Calculated properties

With r2SCAN with HSE06 band edges, we obtain for the point defect C_N in CdGeN2 (space group I-42d) a zero phonon line (hole capture at charge -1) of 1.48 eV, a relaxation energy (hole capture at charge -1) of 0.36 eV, a mean phonon energy (hole capture at charge -1) of 53 meV, a lower bound on the Huang Rhys factor (hole capture at charge -1) of 6.7, a classical barrier to nonradiative capture (hole capture at charge -1) of 0.90 eV and an emission peak if radiative (hole capture at charge -1) of 1.13 eV.
Calculations on Al on C's site in SiC (space group P3m1) (site 1c at 2/3 1/3 0.95) with r2SCAN with HSE06 band edges yield a zero phonon line (hole capture at charge -1) of 2.00 eV, a relaxation energy (hole capture at charge -1) of 0.37 eV, a mean phonon energy (hole capture at charge -1) of 78 meV and an emission peak if radiative (hole capture at charge -1) of 1.63 eV.
Calculations on interstitial Zn in zinc-blende ZnSe (space group F-43m) with r2SCAN with HSE06 band edges (remark: further charges may be stable) yield a zero phonon line (hole capture at charge 0) of 1.88 eV, a relaxation energy (hole capture at charge 0) of 0.26 eV, a mean phonon energy (hole capture at charge 0) of 24 meV, a lower bound on the Huang Rhys factor (hole capture at charge 0) of 11.0, a classical barrier to nonradiative capture (hole capture at charge 0) of 2.46 eV and an emission peak if radiative (hole capture at charge 0) of 1.61 eV.
Calculations on interstitial H in BaTi4O9 (space group Pmmn) with DFT-HSE06 yield a zero phonon line (hole capture at charge 0) of 3.86 eV, a relaxation energy (hole capture at charge 0) of 0.97 eV, a mean phonon energy (hole capture at charge 0) of 90 meV, a lower bound on the Huang Rhys factor (hole capture at charge 0) of 10.7, a classical barrier to nonradiative capture (hole capture at charge 0) of 2.17 eV and an emission peak if radiative (hole capture at charge 0) of 2.90 eV.
With r2SCAN with HSE06 band edges, we obtain for S vacancy in Dy3AgGeS7 (space group P63) (site 6c at 0.1 0.58 0.65) (remark: further charges may be stable) a zero phonon line (electron capture at charge +2) of 1.64 eV, a relaxation energy (electron capture at charge +2) of 1.10 eV, a mean phonon energy (electron capture at charge +2) of 10 meV, a lower bound on the Huang Rhys factor (electron capture at charge +2) of 107.9 and a classical barrier to nonradiative capture (electron capture at charge +2) of 0.06 eV.
Calculations on the point defect O_i in BaMg3(CO3)4 (space group R32) with r2SCAN with HSE06 band edges (remark: further charges may be stable) yield a zero phonon line (electron capture at charge -1) of 3.76 eV, a relaxation energy (electron capture at charge -1) of 1.90 eV, a mean phonon energy (electron capture at charge -1) of 98 meV, a classical barrier to nonradiative capture (electron capture at charge -1) of 0.46 eV, an emission peak if radiative (electron capture at charge -1) of 1.86 eV and an emission width at 300 K (electron capture at charge -1) of 1.04 eV.
Calculations on the point defect Be_i in B3 BeTe with r2SCAN with HSE06 band edges yield a zero phonon line (electron capture at charge +2) of 1.52 eV, a relaxation energy (electron capture at charge +2) of 0.37 eV, an emission peak if radiative (electron capture at charge +2) of 1.16 eV and an emission width at 300 K (electron capture at charge +2) of 0.33 eV.
With r2SCAN with HSE06 band edges, we obtain for N on O's site in AuOF (space group R-3) a zero phonon line (hole capture at charge -1) of 2.57 eV, a relaxation energy (hole capture at charge -1) of 0.53 eV, a mean phonon energy (hole capture at charge -1) of 52 meV, a lower bound on the Huang Rhys factor (hole capture at charge -1) of 10.3 and an emission peak if radiative (hole capture at charge -1) of 2.04 eV.
Calculations on the point defect Ca_Zr in Ca2ZrO4 (space group Pbam) with r2SCAN with HSE06 band edges (remark: further charges may be stable) yield a zero phonon line (electron capture at charge -1) of 3.75 eV, a relaxation energy (electron capture at charge -1) of 0.89 eV, a mean phonon energy (electron capture at charge -1) of 56 meV, a lower bound on the Huang Rhys factor (electron capture at charge -1) of 15.9, a classical barrier to nonradiative capture (electron capture at charge -1) of 2.32 eV and an emission peak if radiative (electron capture at charge -1) of 2.87 eV.
With r2SCAN+rVV10 with HSE06 band edges, we obtain for the point defect V_Ga in CuAu-ordered Ga2SbAs (remark: further charges may be stable) a zero phonon line (hole capture at charge -2) of 0.47 eV, a relaxation energy (hole capture at charge -2) of 0.15 eV, a mean phonon energy (hole capture at charge -2) of 16 meV, a lower bound on the Huang Rhys factor (hole capture at charge -2) of 8.9, a classical barrier to nonradiative capture (hole capture at charge -2) of 0.18 eV and an emission peak if radiative (hole capture at charge -2) of 0.32 eV.
With r2SCAN with HSE06 band edges, we obtain for the point defect N_O in SrTe3O8 (space group P42/m) (on the 4j site with fractional coordinates 0.32, 0.95, 0) (remark: further charges may be stable) a zero phonon line (electron capture at charge 0) of 2.34 eV, a relaxation energy (electron capture at charge 0) of 1.20 eV, a mean phonon energy (electron capture at charge 0) of 47 meV, a lower bound on the Huang Rhys factor (electron capture at charge 0) of 25.5, a classical barrier to nonradiative capture (electron capture at charge 0) of 0.27 eV and an emission peak if radiative (electron capture at charge 0) of 1.14 eV.
Calculations on the point defect Br_i in ThNBr (space group P4/nmm) with r2SCAN+rVV10 with HSE06 band edges yield a zero phonon line (electron capture at charge 0) of 2.94 eV, a relaxation energy (electron capture at charge 0) of 0.90 eV, a mean phonon energy (electron capture at charge 0) of 23 meV, a classical barrier to nonradiative capture (electron capture at charge 0) of 1.16 eV, an emission peak if radiative (electron capture at charge 0) of 2.04 eV and an emission width at 300 K (electron capture at charge 0) of 0.52 eV.